Computed values

VPt5 (space group P4/mmm) by r²SCAN -> wavenumber of the lowest-lying optical phonon at the Brillouin zone centre (negative if imaginary) 46.51 1/cm
Zn2HgSTe2 (space group Imm2) by r²SCAN -> wavenumber of the lowest-lying optical phonon at the Brillouin zone centre (negative if imaginary) 26.38 1/cm
β-arsenic tritelluride, -1.6% (0001) biaxial strain by LDA -> wavenumber of the lowest-lying optical phonon at the Brillouin zone centre (negative if imaginary) 60.21 1/cm
scandium cobalt iron germanide (ScCoFeGe2) (space group I-4m2), -2.25% (001) biaxial strain by LDA -> wavenumber of the lowest-lying optical phonon at the Brillouin zone centre (negative if imaginary) 143.4 1/cm
BaInBO3F2 (space group P63/m) by PET-MAD-S 1.6+D3(BJ) (machine-learned potential) -> wavenumber of the lowest-lying optical phonon at the Brillouin zone centre (negative if imaginary) 73.74 1/cm, mean phonon thermal conductivity κph at a temperature of 300 K 1.704 W/(m K), lattice thermal conductivity perpendicular to the c axis at 300 K 1.402 W/(m K), lattice thermal conductivity κL along c at 300 K 2.308 W/(m K), direction-averaged lattice contribution to the thermal conductivity at 300 K with every element isotopically pure 1.726 W/(m K)
Ti-Ta-Mn-Ir compound TiTaMnIr (space group F-43m) by PBEsol -> wavenumber of the lowest-lying optical phonon at the Brillouin zone centre (negative if imaginary) 155.4 1/cm
AlIn3P2AsSb (space group P1), +1% [010] uniaxial strain by MACE-MPA-0+D3(BJ) (machine-learned potential) -> wavenumber of the lowest-lying optical phonon at the Brillouin zone centre (negative if imaginary) 59.47 1/cm
titanium copper zinc germanide (TiCuZnGe) (space group Pmmm) by PET-OMAD-S (machine-learned potential) -> wavenumber of the lowest-lying optical phonon at the Brillouin zone centre (negative if imaginary) 119.7 1/cm
calcium orthostannate (space group Pbam), -1.5% (001) biaxial strain by PET-MAD-S 1.6 (machine-learned potential) -> wavenumber of the lowest-lying optical phonon at the Brillouin zone centre (negative if imaginary) 109.0 1/cm
K-Ga-Sn compound KGaSn (space group P63/mmc) by PET-MAD-S 1.6+D3(BJ) (machine-learned potential) -> wavenumber of the lowest-lying optical phonon at the Brillouin zone centre (negative if imaginary) 36.92 1/cm
La-Zr-Al compound LaZr3Al8 (space group P3m1) by PET-OMat-S (machine-learned potential) -> wavenumber of the lowest-lying optical phonon at the Brillouin zone centre (negative if imaginary) 107.7 1/cm
gamma′-TiCo3, -1.2% (111) biaxial strain by MEAM (force field) -> wavenumber of the lowest-lying optical phonon at the Brillouin zone centre (negative if imaginary) 175.1 1/cm
barium oxide (space group P63mc), keeping the PbO lattice by vdW-DF2 -> wavenumber of the lowest-lying optical phonon at the Brillouin zone centre (negative if imaginary) 21.18 1/cm
Mn-Cu-Zn compound MnCuZn6 (space group P4/mmm), -1% (001) biaxial strain by r²SCAN -> wavenumber of the lowest-lying optical phonon at the Brillouin zone centre (negative if imaginary) 100.8 1/cm
beryllium copper phosphide (BeCuP) (space group F-43m) by MACE-MPA-0+D3(BJ) (machine-learned potential) -> wavenumber of the lowest-lying optical phonon at the Brillouin zone centre (negative if imaginary) 206.4 1/cm
NbTiCN (space group R3m), at 7.5 GPa by PET-OMat-S (machine-learned potential) -> wavenumber of the lowest-lying optical phonon at the Brillouin zone centre (negative if imaginary) 165.3 1/cm